## O₈S₂Zr [C2/m]
LDA results
remark: doubtful: it relaxed to a cell whose proportions differ from the given one's by over 8%
electron band mass: 1.36 m₀

## YbB4O7 [Pmn21]
r²SCAN results
electron effective mass along a: 0.64 m₀
electron m* (∥ c): 0.68 m₀
electron effective mass along b: 0.74 m₀

## Ca₂Pt₂Y₃ [C2/m]
r²SCAN results
electric field gradient Vzz at Ca: 2.65 ×10²¹ V/m²
EFG asymmetry parameter η at the Ca site: 0.22
Ca quadrupolar coupling constant CQ (absolute value): 2.61 MHz
highest zero-field quadrupole resonance frequency of the Ca nuclei: 0.557 MHz

## RhRuSnZn (111) surface [F4̄3m], top layer Zn, then Ru and, on the other side, top layer Rh, then Sn
r²SCAN results
surface energy γ̄ (mean of top and bottom surfaces): 2.06 J/m2
average isotropic surface stress (positive = tensile): 1.1 N/m

## Se₂Te₄W₃ [P6̄m2], uniaxial strain ε = -2.4% along [0001]
HSE06 results
theoretical minimum direct band gap: 0.597 eV

## pharmacolite (CaHAsO₄·2H₂O), hole transport
HSE06 + SOC results
remark: The holes are so heavy that they may hop rather than move in bands, which the calculation assumes
maximum power factor per unit relaxation time (PF/τ) at 300 K: 6.7 ×10¹⁰ W/(m K² s)
maximum power factor per unit relaxation time (PF/τ) at 600 K: 7.5 ×10¹⁰ W/(m K² s)
maximum power factor per unit relaxation time (PF/τ) at 900 K: 7.2 ×10¹⁰ W/(m K² s)

## CsLiPbS₂ [C2/m]
r2SCAN+rVV10 shifted to the HSE06 gap results
index of refraction at 589 nm for light polarized 34° from the c-axis: 2.31
refractive index at 589 nm for light polarized along b: 2.37
refractive index for 589 nm light polarised at an angle of 34° to the a-axis: 2.39

## A-type lanthanum(III) oxide, Si_O center (6-fold site), 5.56% Si-doped
optB88-vdW results
total magnetization of the cell: 2 Bohr magnetons
largest single-site spin moment (m_max): 1.227 Bohr magnetons

## Ag₂SrTe₂ [P3̄m1]
HISS results
electron band mass: 0.15 m₀

## AcGeIrO₆ [P3̄1c]
r²SCAN results
number of electrons in occupied 6d states per Ac atom: 0.9
centre of gravity of the occupied Ac 6d states with respect to the top of the valence band: -4.27 eV
number of electrons in occupied 5f states per Ac atom: 0.4
centre of gravity of the occupied Ac 5f states with respect to the top of the valence band: -3.68 eV
number of electrons in occupied 4s states per Ge atom: 0.6
centre of gravity of the occupied Ge 4s states with respect to the top of the valence band: -8.24 eV

## AlTe [P63/mmc], electrons
HSE06 + SOC results
S at carrier concentration 1e+18 cm⁻³ and T = 600 K: -639 uV/K
S at carrier concentration 1e+19 cm⁻³ and T = 600 K: -441 uV/K
S at carrier concentration 1e+20 cm⁻³ and T = 600 K: -246 uV/K
S at carrier concentration 1e+21 cm⁻³ and T = 600 K: -81 uV/K

## Fe(110)/TaN(101̄0) (tungsten carbide type) stack
r2SCAN+rVV10 results
ideal work of separation: 3.26 J/m2
W_adh (upper limit 2 × metal surface energy): 3.26 J/m2
angle of contact: 81 degrees
interfacial distance: 1.73 angstrom

## rubidium tetrachlorocuprate(II) [Cmce]
RPBE results
theoretical minimum direct band gap: 1.34 eV

## Cl₇Cu₂Pb₂ [C2/m]
r2SCAN+U+rVV10 results
enthalpy of formation: -1.00 eV atom⁻¹

## Au₆Ca₂Sn₃ [P6̄2m]
r²SCAN results
unscreened free-carrier plasma energy ħω_p: 3.78 eV
lowest principal unscreened plasma frequency: 3.02 eV
energy of the lowest-lying plasmon: 10.51 eV
−ε′/ε″ (633 nm): 0.55
solar absorptivity of the opaque material: 35 %
visible transmittance T_vis at a film thickness of 10 nm: 30 %

## C₄GeSi₃ [Cm], Cm ordered phase, 33% dissimilar pairs
WC results
remark: doubtful: it includes the strain energy of another functional's geometry
total energy with respect to the Cm configuration with 42% unlike-atom pairs: -0.673 meV/atom

## C₂GeMo₄Sn [P6̄m2]
r²SCAN results
number of electrons in occupied 4d states per Mo atom: 5.2
band center ε_4d − EF of occupied Mo states: -3.55 eV
number of electrons in occupied 5s states per Sn atom: 1.4
band center ε_5s − EF of occupied Sn states: -8.03 eV
number of electrons in occupied 5p states per Sn atom: 2.6
band center ε_5p − EF of occupied Sn states: -4.05 eV

## thortveitite-type dicalcium diarsenate (001) surface, top layer half a plane of Ca, then 2 O, from the bulk band edges
HSE06 results
surface EA: 3.01 eV

## O₁₀Pa₄Pu [R3̄m]
HSE06 results
theoretical bandgap Eg for a single spin orientation: 5.67 eV

## As₂BiCa₄Mg₂Sb [Cm]
PBEsol results
orientationally averaged effective hole mass (harmonic average): 0.428 m₀
mixing energy relative to Ca₂MgAsSb and Ca₂MgAsBi in the Cmc21 structure: 0.682 meV/atom

## Cs₈Ga₁₁ [R3̄c]
r²SCAN results
mean atomic volume: 38.8 Å³/atom

## F₄Tl₂V [I4/mmm]
r2SCAN+U results
remark: has imaginary modes
maximum imaginary frequency in the phonon spectrum (given as negative): -23 cm⁻¹
max. phonon frequency: 509 cm⁻¹
highest longitudinal-optic mode frequency at the Brillouin zone centre: 504 cm⁻¹

## Ba₂CuO₆Te [C2/m]
r²SCAN results
density of states effective mass for electrons: 9.1 m₀
effective density of states in the conduction band at 300 K: 6.8e+20 cm^-3
energy offset of the next same-spin conduction band: 0.00 eV
hole effective mass: 4.2 m₀
density-of-states mass md* for holes: 4.1 m₀
effective DOS Nv (T = 300 K): 2.1e+20 cm^-3

## Ca2ScPd2 [P4/mbm]
r²SCAN results
real part of the dielectric constant at a wavelength of 633 nm: -5.3
imaginary part of the dielectric function at 633 nm: 13

## AuCuGa₂Te₄ [I4̄2m]
HSE06 results
theoretical band-gap energy: 0.37 eV

## AlInSb₂ [P4̄m2], hole transport
r2SCAN + SOC results
remark: The undoped crystal's own electrons and holes change the coefficient by 10 μV/K or more up to 10¹⁸ per cm³ at 900 K, and the second set's often at heavier doping and lower temperature too. Those values hang on the gap, and on giving electrons and holes the same relaxation time. r2SCAN usually makes a gap too narrow. HSE06 gives these bands a gap of 1.02 eV
S at carrier concentration 1e+18 cm⁻³ and T = 600 K: 497 uV/K
S at carrier concentration 1e+19 cm⁻³ and T = 600 K: 310 uV/K
S at carrier concentration 1e+20 cm⁻³ and T = 600 K: 153 uV/K
S at carrier concentration 1e+21 cm⁻³ and T = 600 K: 55 uV/K

## Ca₂Pd₂Zn₁₅ [R3̄m]
r²SCAN results
minimum Zn–Zn interatomic distance: 2.53 angstrom
minimum palladium–zinc bond distance d_min: 2.70 angstrom
minimum calcium–palladium bond distance d_min: 2.98 angstrom

## Al₅As₃InSb₃ [P3m1], Si_Sb center (site 3 of 3), site fraction 1/9
PET-OMat-S+D3(BJ) (machine-learned potential) results
ΔE_sub: 0.73 eV

## c-zirconium oxide
r²SCAN results
static k value: 39.8
lab value: static permittivity 27.2 (cubic)

## CsZr2(AsO4)3 [R-3c], at 300 K
r²SCAN results
intragranular κ_lat along the a axis (grain size 100 nm): 1.2 W/mK
κL along b in a single 100 nm grain: 1.2 W/mK

## CCuNO [P6₃mc]
SCAN+rVV10 results
median optical transition energy: 6.943 eV

## GaAs/In₀.₁₂₅Al₀.₅₆₂₅Ga₀.₃₁₂₅As interface, coherently strained to (001)-oriented GaAs
HSE06 + SOC results
conduction band offset ΔEc (positive if lower in the first layer): 0.301 eV
valence band offset ΔEv (positive if lower in the second layer): 0.259 eV
theoretical Eg(first layer): 1.304 eV
theoretical Eg(second layer): 1.864 eV